First-principles data

cubic W$_{3}$Cr (space group Fm$\bar{3}$m) / SevenNet-l3i5 (machine-learned potential) / unit-cell volume (16 atoms): 239.9 Å³
NbTiO4 (space group P21/c) / DFT (PBEsol) / unit cell volume (Z = 2): 132.8 Å³
tetragonal CsThCo$_{4}$Ge$_{4}$ (space group P4/mmm) / DFT (r2SCAN) / unit cell volume (Z = 1): 204.9 Å³
monoclinic Sr$_{3}$GdAl$_{8}$O$_{16}$ (space group P2$_{1}$) / DFT (r2SCAN) / cell volume (Z = 2): 772.2 Å³
cubic Ag$_{3}$TiS$_{4}$ (space group P$\bar{4}$3m) / DFT (PBEsol) / cell volume V: 207.4 Å³ / number of formula units Z: 1
GeSc2Te4 (space group I-4m2) / DFT (r2SCAN) / cell volume V: 409.2 Å³ / number of formula units Z: 2
orthorhombic MnIrSi (space group Pnma) / DFT (r2SCAN) / unit cell volume (Z = 4): 170.6 Å³ / volume per atom: 14.22 Å³
LaGdSb (space group I4/mmm) / DFT (r2SCAN) / cell volume V (Z = 4): 382.3 Å³